Simulation summary

Task: estimate the r²SCAN+U result for Na2CaMnAl2(PO4)2(OH)2F4 (P-1).
Answer: P 3p PDOS per atom integrated over occupied states 1.1, occupied P 3p band centre relative to the VBM -5.98 eV, O 2p PDOS per atom integrated over occupied states 5.1, occupied O 2p band centre relative to the VBM -3.74 eV, F 2p PDOS per atom integrated over occupied states 5.7 and occupied F 2p band centre relative to the VBM -4.73 eV

Q: What does r²SCAN+rVV10 give for C₇H₇AsO₄ (P2₁/c)?
A: The C 2p PDOS per atom integrated over occupied states is 2.7, the occupied C 2p band centre relative to the VBM is -4.34 eV, the H 1s PDOS per atom integrated over occupied states is 0.6, the occupied H 1s band centre relative to the VBM is -5.80 eV, the As 4s PDOS per atom integrated over occupied states is 1.5 and the occupied As 4s band centre relative to the VBM is -7.93 eV.

Task: estimate the r²SCAN+rVV10 result for C8H22MnSi2 (P-1).
Answer: Mn 3d PDOS per atom integrated over occupied states 5.3, occupied Mn 3d band centre relative to the VBM -1.93 eV, Si 3p PDOS per atom integrated over occupied states 1.9, C 2p PDOS per atom integrated over occupied states 3.7, occupied C 2p band centre relative to the VBM -4.35 eV and H 1s PDOS per atom integrated over occupied states 0.6

Task: estimate the r2SCAN result for Ac₃AlVS₇ (P6₃).
Answer: S 3p PDOS per atom integrated over occupied states 4.7 and occupied S 3p band centre relative to the VBM -3.07 eV

Task: estimate the r2SCAN result for TiNi₃Pt₄ (I4/mmm).
Answer: Ti 3d PDOS per atom integrated over occupied states 2.8, occupied Ti 3d band centre relative to EF -3.07 eV, Ni 3d PDOS per atom integrated over occupied states 8.8, occupied Ni 3d band centre relative to EF -1.97 eV, Pt 5d PDOS per atom integrated over occupied states 9.0 and occupied Pt 5d band centre relative to EF -3.93 eV

Q: What does r²SCAN+rVV10 give for C₆H₅AgN₂S (P2₁2₁2₁)?
A: The Ag 4d PDOS per atom integrated over occupied states is 9.8, the occupied Ag 4d band centre relative to the VBM is -2.53 eV, the C 2p PDOS per atom integrated over occupied states is 2.7, the occupied C 2p band centre relative to the VBM is -5.73 eV, the N 2p PDOS per atom integrated over occupied states is 3.7 and the occupied N 2p band centre relative to the VBM is -4.69 eV.

Q: What does r2SCAN give for YIrGe (P4/nmm)?
A: The Ge 4p PDOS per atom integrated over occupied states is 3.0 and the occupied Ge 4p band centre relative to EF is -3.57 eV.

Task: estimate the r2SCAN result for K₂NaTlO₃ (P2₁/c).
Answer: O 2p PDOS per atom integrated over occupied states 5.1 and occupied O 2p band centre relative to the VBM -0.84 eV

Q: What does r²SCAN+U+rVV10 give for NaSrMnBr₅ (C2/c)?
A: The Mn 3d PDOS per atom integrated over occupied states is 5.2, the occupied Mn 3d band centre relative to the VBM is -2.83 eV, the Br 4p PDOS per atom integrated over occupied states is 5.7 and the occupied Br 4p band centre relative to the VBM is -1.38 eV.

Task: estimate the r²SCAN+rVV10 result for AuTeSe (P2/c).
Answer: Au 5d PDOS per atom integrated over occupied states 9.5, occupied Au 5d band centre relative to EF -4.66 eV, Te 5s PDOS per atom integrated over occupied states 1.9, occupied Te 5s band centre relative to EF -11.36 eV, Te 5p PDOS per atom integrated over occupied states 4.1 and occupied Te 5p band centre relative to EF -3.32 eV

Q: What does r2SCAN give for HfPdGa (P-62c)?
A: The Hf 5d PDOS per atom integrated over occupied states is 2.9, the occupied Hf 5d band centre relative to EF is -2.65 eV, the Pd 4d PDOS per atom integrated over occupied states is 9.1, the occupied Pd 4d band centre relative to EF is -4.20 eV, the Ga 4s PDOS per atom integrated over occupied states is 1.1 and the occupied Ga 4s band centre relative to EF is -6.99 eV.

Task: estimate the r2SCAN result for La2Pd4InSn3 (P-4m2).
Answer: In 5s PDOS per atom integrated over occupied states 1.1, occupied In 5s band centre relative to EF -5.77 eV, In 5p PDOS per atom integrated over occupied states 2.1, occupied In 5p band centre relative to EF -2.78 eV, Sn 5s PDOS per atom integrated over occupied states 1.3 and occupied Sn 5s band centre relative to EF -7.70 eV

Task: estimate the r²SCAN+rVV10 result for In₆SnBr₈ (R3̄).
Answer: Br 4p PDOS per atom integrated over occupied states 5.3 and occupied Br 4p band centre relative to the VBM -2.60 eV

Task: estimate the r2SCAN result for Sm2Sn2O7 (Fd-3m).
Answer: Sm 5d PDOS per atom integrated over occupied states 1.1, occupied Sm 5d band centre relative to the VBM -2.35 eV, Sn 5s PDOS per atom integrated over occupied states 0.7, occupied Sn 5s band centre relative to the VBM -6.04 eV, Sn 5p PDOS per atom integrated over occupied states 0.9 and occupied Sn 5p band centre relative to the VBM -3.47 eV

Q: What does r²SCAN+rVV10 give for hexagonal LaBr₃?
A: The La 5d PDOS per atom integrated over occupied states is 1.6, the La 4f PDOS per atom integrated over occupied states is 0.2, the occupied La 4f band centre relative to the VBM is -1.19 eV, the Br 4p PDOS per atom integrated over occupied states is 5.4 and the occupied Br 4p band centre relative to the VBM is -1.56 eV.

Task: estimate the r²SCAN+U result for Rb₂KWF₆ (Fm3̄m).
Answer: Rb 4p PDOS per atom integrated over occupied states 6.0, occupied Rb 4p band centre relative to the VBM -11.21 eV, K 3p PDOS per atom integrated over occupied states 6.0, occupied K 3p band centre relative to the VBM -12.71 eV, W 5d PDOS per atom integrated over occupied states 3.8 and occupied W 5d band centre relative to the VBM -2.53 eV